cobalt gallium germanide Co2GaGe (Fm-3m, No. 225)
functional: WC
total magnetic moment: 1.17 μB per formula unit

Li3CrO2F2 (R-3m)
functional: r2SCAN+U
total magnetic moment: 0.00 μB per formula unit

rubidium tantalum chloride Rb2TaCl6 (I4/mmm, No. 139)
functional: r2SCAN+rVV10
total spin moment: 0.00 μB per formula unit

Na4CdAs2 (R-3m)
functional: HSE
net moment per formula unit: 0.00 μB

Ni-Mn-Ga compound Ni2MnGa (I4/mmm, No. 139)
functional: AM05
magnetic moment: 4.12 μB/formula unit

Pu2Pt2Pb (P4/mbm)
functional: LDA (VWN)
remark: another spin order may be lower
total magnetic moment per formula unit: 10.18 μB

lanthanum palladium silicide LaPdSi (P2_13, No. 198)
functional: GGA-PBEsol
magnetic moment: 0.00 μB/formula unit

calcium copper silicide Ca3Cu2Si2 (Imm2, No. 44)
functional: r²SCAN
net moment: 0.00 μB per formula unit

Eu2Zn7Al (P-4m2)
functional: GGA-PBEsol
remark: another spin order may be lower
total spin moment: 13.80 μB/formula unit

Sc-Fe-Co compound Sc2Fe3Co (P6_3/mmc, No. 194)
functional: r²SCAN
net magnetic moment: 6.88 μB per formula unit

MoTmO4Br (C2/m, No. 12)
functional: r²SCAN
remark: 4f moments left out
net magnetic moment: 0.00 μB per formula unit

MnCoNi6 (P4/mmm)
functional: GGA-PBEsol
magnetic moment per formula unit: 8.68 μB

Mg-Cr-Bi compound Mg2CrBi (Cmcm, No. 63)
functional: r2SCAN+rVV10
total spin moment per formula unit: 0.00 μB

manganese mercury selenide MnHgSe2 (R-3m, No. 166)
functional: AM05
net moment: 2.62 μB per formula unit

Zr-Ir compound Zr3Ir (Pm-3n, No. 223)
functional: r²SCAN
total spin moment: 0.00 μB/formula unit

lutetium yttrium titanium oxide LuY3Ti4O14 (R-3m, No. 166)
functional: r²SCAN
magnetic moment: 0.00 μB/formula unit